r²SCAN with HSE06 band edges run on ZrCa3Si2O9 (P2_1/c), V(Ca), site 4e at 0.36 0.08 0.39 finished: FWHM at room temperature of the luminescence from electron capture by a centre of charge -1 = 0.76 eV
r²SCAN+rVV10 with HSE06 band edges run on WO8P2 (C2/m), Cu(i) (remark: further charges may be stable) finished: FWHM at room temperature of the luminescence from electron capture by a centre of charge +2 = 0.56 eV
r²SCAN with HSE06 band edges run on GaZnAsS (R3m), V(As) (remark: further charges may be stable) finished: FWHM at room temperature of the luminescence from electron capture by a centre of charge 0 = 0.33 eV
r²SCAN+rVV10 with HSE06 band edges run on ZnCdMg2Se4 (I-42m), V(Mg) (remark: further charges may be stable) finished: FWHM at room temperature of the luminescence from electron capture by a centre of charge -1 = 0.39 eV
r²SCAN with HSE06 band edges run on chalcopyrite BeSiN2, Be(Si) finished: FWHM at room temperature of the luminescence from electron capture by a centre of charge -1 = 0.75 eV
r²SCAN+rVV10 with HSE06 band edges run on CdHoCsTe3 (Cmcm), V(Ho) (remark: further charges may be stable) finished: FWHM at room temperature of the luminescence from electron capture by a centre of charge -2 = 0.30 eV
r²SCAN with HSE06 band edges run on Y7LaO12 (C2/c), Ni(Y), site 8f at 0.22 0.25 0.72 (remark: further charges may be stable) finished: FWHM at room temperature of the luminescence from electron capture by a centre of charge 0 = 0.73 eV
r²SCAN with HSE06 band edges run on cubic V2HfO7 (Pa-3), Nb(Hf) (remark: further charges may be stable) finished: luminescence band width at room temperature for capture of a hole by the defect with charge 0 = 0.67 eV
r²SCAN with HSE06 band edges run on BeSeO3·H2O (P2_12_12_1), N(O), site 4a at 0.09 0.09 0.08 finished: FWHM at room temperature of the luminescence from electron capture by a centre of charge 0 = 0.99 eV
r²SCAN with HSE06 band edges run on Cu2CaO4 (I4_1/a), V(Cu) (remark: further charges may be stable) finished: FWHM at room temperature of the luminescence from electron capture by a centre of charge +2 = 0.27 eV
r²SCAN with HSE06 band edges run on ABW-type AlRbSiO4, F(O), site 4a at 0.01 0.41 0.52 finished: luminescence band width at room temperature for capture of a hole by the defect with charge 0 = 1.11 eV
r²SCAN with HSE06 band edges run on majindeite (Mo3Mg2O8), V(O), site 6c at 0.49 0.51 0.58 finished: FWHM at room temperature of the luminescence from electron capture by a centre of charge +2 = 0.48 eV
r²SCAN with HSE06 band edges run on AlInN2 (Pna2_1), Mg(In) (remark: further charges may be stable) finished: FWHM at room temperature of the luminescence from electron capture by a centre of charge 0 = 0.47 eV
r²SCAN with HSE06 band edges run on W2Li2O7 (P-1), N(O), site 2i at 0.05 0.11 0.63 finished: FWHM at room temperature of the luminescence from electron capture by a centre of charge 0 = 0.71 eV
r²SCAN+rVV10 with HSE06 band edges run on InTm2Na3Se6 (C2/m), V(Tm) (remark: further charges may be stable) finished: FWHM at room temperature of the luminescence from electron capture by a centre of charge -2 = 0.34 eV
r²SCAN+rVV10 with HSE06 band edges run on BaSb2F12 (P-1), H(i) finished: luminescence band width at room temperature for capture of a hole by the defect with charge 0 = 0.93 eV